Computed values

alpha-uranyl hydroxide, positive charge carriers (holes) | r²SCAN+SOC | S (900 K, doping 1e+18 cm⁻³) 790 μV/K | S (900 K, doping 1e+19 cm⁻³) 591 μV/K | S (900 K, doping 1e+20 cm⁻³) 395 μV/K | S (900 K, doping 1e+21 cm⁻³) 211 μV/K
BaU2O7 in I41/amd, electrons | r²SCAN+SOC (remark: The electrons are so heavy that they may hop rather than move in bands, which the calculation assumes) | S (900 K, doping 1e+18 cm⁻³) -840 μV/K | S (900 K, doping 1e+19 cm⁻³) -642 μV/K | S (900 K, doping 1e+20 cm⁻³) -443 μV/K | S (900 K, doping 1e+21 cm⁻³) -243 μV/K
Ba2MgTeO6 in Fm-3m, holes | r²SCAN+SOC | S (900 K, doping 1e+18 cm⁻³) 848 μV/K | S (900 K, doping 1e+19 cm⁻³) 650 μV/K | S (900 K, doping 1e+20 cm⁻³) 452 μV/K | S (900 K, doping 1e+21 cm⁻³) 254 μV/K
zircon thorium germanate, conduction-band electrons | HSE06+SOC | S (900 K, doping 1e+18 cm⁻³) -549 μV/K | S (900 K, doping 1e+19 cm⁻³) -353 μV/K | S (900 K, doping 1e+20 cm⁻³) -169 μV/K
rhombohedral ordered Bi2Te1.5Se1.5 in R3m, conduction-band electrons | HSE06+SOC | S (900 K, doping 1e+20 cm⁻³) -119 μV/K
orthorhombic RbLaF4 in Pnma, positive charge carriers (holes) | r²SCAN+SOC (remark: The holes are so heavy that they may hop rather than move in bands, which the calculation assumes) | S (900 K, doping 1e+18 cm⁻³) 898 μV/K | S (900 K, doping 1e+19 cm⁻³) 700 μV/K | S (900 K, doping 1e+20 cm⁻³) 501 μV/K | S (900 K, doping 1e+21 cm⁻³) 302 μV/K
rhombohedral sodium lutetium sulfide (NaLuS2) in R-3m, positive charge carriers (holes) | r²SCAN+SOC | S (900 K, doping 1e+18 cm⁻³) 728 μV/K | S (900 K, doping 1e+19 cm⁻³) 530 μV/K | S (900 K, doping 1e+20 cm⁻³) 336 μV/K | S (900 K, doping 1e+21 cm⁻³) 164 μV/K
rhombohedral Ba2NCl in R-3m, positive charge carriers (holes) | r²SCAN+SOC (remark: The undoped crystal's own electrons and holes change the coefficient by 10 μV/K or more up to 10¹⁸ per cm³ at 900 K, and the second set's often at heavier doping and lower temperature too. Those values hang on the gap, and on giving electrons and holes the same relaxation time. r2SCAN usually makes a gap too narrow. HSE06 gives these bands a gap of 1.88 eV) | S (900 K, doping 1e+18 cm⁻³) 267 μV/K | S (900 K, doping 1e+19 cm⁻³) 616 μV/K | S (900 K, doping 1e+20 cm⁻³) 428 μV/K | S (900 K, doping 1e+21 cm⁻³) 232 μV/K
monoclinic Hf2TeS6 in C2/m, conduction-band electrons | r²SCAN+SOC | S (900 K, doping 1e+18 cm⁻³) -644 μV/K | S (900 K, doping 1e+19 cm⁻³) -448 μV/K | S (900 K, doping 1e+20 cm⁻³) -256 μV/K | S (900 K, doping 1e+21 cm⁻³) -115 μV/K
NaSCN·2H2O in C2/c, holes | HSE06+SOC | S (900 K, doping 1e+18 cm⁻³) 766 μV/K | S (900 K, doping 1e+19 cm⁻³) 568 μV/K | S (900 K, doping 1e+20 cm⁻³) 370 μV/K | S (900 K, doping 1e+21 cm⁻³) 174 μV/K
tetragonal Ag2CuPSe4 in I-4, conduction-band electrons | HSE06+SOC | S (900 K, doping 1e+18 cm⁻³) -411 μV/K | S (900 K, doping 1e+19 cm⁻³) -228 μV/K | S (900 K, doping 1e+20 cm⁻³) -123 μV/K
PdP2O6 in C2/c, electrons | HSE06+SOC | S (900 K, doping 1e+18 cm⁻³) -796 μV/K | S (900 K, doping 1e+19 cm⁻³) -597 μV/K | S (900 K, doping 1e+20 cm⁻³) -399 μV/K | S (900 K, doping 1e+21 cm⁻³) -199 μV/K
tetragonal YCuOS in P4/nmm, conduction-band electrons | HSE06+SOC | S (900 K, doping 1e+18 cm⁻³) -524 μV/K | S (900 K, doping 1e+19 cm⁻³) -329 μV/K | S (900 K, doping 1e+20 cm⁻³) -157 μV/K
Sr2PbO4 in Pbam, holes | HSE06+SOC | S (900 K, doping 1e+18 cm⁻³) 817 μV/K | S (900 K, doping 1e+19 cm⁻³) 618 μV/K | S (900 K, doping 1e+20 cm⁻³) 420 μV/K | S (900 K, doping 1e+21 cm⁻³) 227 μV/K
trigonal MgZn2P2 in P-3m1, conduction-band electrons | HSE06+SOC | S (900 K, doping 1e+18 cm⁻³) -632 μV/K | S (900 K, doping 1e+19 cm⁻³) -437 μV/K | S (900 K, doping 1e+20 cm⁻³) -248 μV/K | S (900 K, doping 1e+21 cm⁻³) -103 μV/K
monoclinic Cu2Al2TeS3 in C2, conduction-band electrons | r²SCAN+SOC | S (900 K, doping 1e+18 cm⁻³) -496 μV/K | S (900 K, doping 1e+19 cm⁻³) -303 μV/K | S (900 K, doping 1e+20 cm⁻³) -148 μV/K
Ga4Sb3As in P-43m, holes | r²SCAN+SOC (remark: The undoped crystal's own electrons and holes change the coefficient by 10 μV/K or more up to 10¹⁹ per cm³ at 300 K, up to 10¹⁹ at 600 K and up to 10²⁰ at 900 K, and the second set's often at heavier doping and lower temperature too. Those values, of which some even have their sign reversed, hang on the overlap, and on giving electrons and holes the same relaxation time. r2SCAN can close a real gap. HSE06 gives these bands a gap of 0.27 eV) | S (900 K, doping 1e+18 cm⁻³) -4 μV/K | S (900 K, doping 1e+19 cm⁻³) 31 μV/K | S (900 K, doping 1e+20 cm⁻³) 152 μV/K | S (900 K, doping 1e+21 cm⁻³) 78 μV/K
orthorhombic Sr2CaAs2 in Ibam, positive charge carriers (holes) | HSE06+SOC | S (900 K, doping 1e+18 cm⁻³) 673 μV/K | S (900 K, doping 1e+19 cm⁻³) 475 μV/K | S (900 K, doping 1e+20 cm⁻³) 284 μV/K | S (900 K, doping 1e+21 cm⁻³) 122 μV/K
zinc-blende beryllium telluride, positive charge carriers (holes) | HSE06+SOC | S (900 K, doping 1e+18 cm⁻³) 590 μV/K | S (900 K, doping 1e+19 cm⁻³) 393 μV/K | S (900 K, doping 1e+20 cm⁻³) 207 μV/K | S (900 K, doping 1e+21 cm⁻³) 78 μV/K
orthorhombic YbIn2Se4 in Cccm, conduction-band electrons | HSE06+SOC | S (900 K, doping 1e+18 cm⁻³) -490 μV/K | S (900 K, doping 1e+19 cm⁻³) -442 μV/K | S (900 K, doping 1e+20 cm⁻³) -273 μV/K | S (900 K, doping 1e+21 cm⁻³) -92 μV/K
Sr2P2O7 in Pnma, electrons | HSE06+SOC | S (900 K, doping 1e+18 cm⁻³) -550 μV/K | S (900 K, doping 1e+19 cm⁻³) -353 μV/K | S (900 K, doping 1e+20 cm⁻³) -168 μV/K
NaCuO2 in C2/m, electrons | HSE06+SOC | S (900 K, doping 1e+18 cm⁻³) -746 μV/K | S (900 K, doping 1e+19 cm⁻³) -548 μV/K | S (900 K, doping 1e+20 cm⁻³) -352 μV/K | S (900 K, doping 1e+21 cm⁻³) -172 μV/K
beta-yttrium fluorosulfide, positive charge carriers (holes) | r²SCAN+SOC | S (900 K, doping 1e+18 cm⁻³) 694 μV/K | S (900 K, doping 1e+19 cm⁻³) 497 μV/K | S (900 K, doping 1e+20 cm⁻³) 302 μV/K | S (900 K, doping 1e+21 cm⁻³) 125 μV/K
tetragonal CaGaN in P4/nmm, positive charge carriers (holes) | HSE06+SOC | S (900 K, doping 1e+18 cm⁻³) -12 μV/K | S (900 K, doping 1e+19 cm⁻³) -12 μV/K | S (900 K, doping 1e+20 cm⁻³) -12 μV/K | S (900 K, doping 1e+21 cm⁻³) -14 μV/K